Computed values

r²SCAN run on Cr1 Mn6 V5 in Immm finished: magnetization = 0.10 T, Fermi-level spin polarization = 32 %
PBEsol+DMFT run on Co2 Ni1 Pt6 in Fmmm, (010) surface, slab thickness = 11.2 Å finished: maximum PM-phase persistent d-shell moment = 1.632 μB, largest instantaneous d-shell magnetic moment = 1.946 μB
r2SCAN+rVV10 with HSE06 band edges run on δ-GaSe in P63mc finished: p-type pinning level above the valence band edge = -1.09 eV, n-type pinning energy below the conduction band minimum = 0.65 eV
PBEsol run on Fe3 Ga1 Sb2 in P6/mmm finished: heat of formation = 0.0 eV per atom
r²SCAN run on Bi1 Na2 Pu1 S4 in P2/m finished: electric field gradient (EFG) Vzz at bismuth nuclei = 4.52 ×10²¹ V/m², η of the EFG at Bi = 0.50, magnitude of the Bi quadrupole coupling constant = 46.1 MHz, highest pure quadrupole resonance frequency of bismuth = 7.52 MHz
r2SCAN shifted to the HSE06 gap run on K2Ti2O3Se2 in C2/m finished: theoretical blueshift of the absorption onset from the bandgap = 0.15 eV, direct absorption edge (α = 10 μm⁻¹) = 3.31 eV, coefficient of direct absorption for 589 nm light = 0.00 per μm, ideal solar cell efficiency for a 0.5 μm thick absorber with direct absorption only = 10.6 %
HSE06 run on InSnO3 in P-31m, -2.4% biaxial strain in the (0001) plane finished: energy at which optical absorption first reaches 10 per micrometre = 3.782 eV, optical reflectance for 589 nm light = 11.35 %, n(589 nm) = 2.016, imaginary refractive index (589 nm) = 0.000, n(193 nm) = 1.795, imaginary refractive index (193 nm) = 0.861
r2SCAN+U run on Cr1 Fe1 O5 Y1 in P21/c finished: elastic constant C46 = -0.8 GPa
r²SCAN run on Sr2Pt2Cu in Immm finished: n(Pt 5d) per atom summed over filled states = 9.4, occupied Pt 5d band center relative to the Fermi level = -2.99 eV, n(Cu 3d) per atom summed over filled states = 9.8, occupied Cu 3d band center relative to the Fermi level = -2.60 eV
HSE06 run on Sr3Cr2O5 in Immm, temperature: 300 (remark: without scattering by spins) finished: lattice thermal conductivity (LTC) along the highest-LTC direction, HSE06-BTE, 300 K = 9.06 W/m-K, κL,avg (300 K, isotopically pure, BTE, HSE06) = 7.09 W/m-K, BTE-calculated a-axis lattice thermal conductivity κL at T = 300 K at the HSE06 level = 6.14 W/m-K, HSE06 phonon thermal conductivity in the b direction at 300 K from Boltzmann transport theory = 9.06 W/m-K, c-axis κl at T = 300 K obtained by solving the BTE at the HSE06 level = 5.99 W/m-K
SevenNet-l3i5 (machine-learned potential) run on Sr4CuAuAs2 in I4mm finished: bulk modulus B = 35 GPa
r2SCAN+rVV10 with HSE06 band edges run on vertical ZrS3/WS2 heterostructure of monolayers (remark: this method failed a lab check: barrier for holes) finished: Ev(WS2) - Ev(ZrS3) = 0.734 eV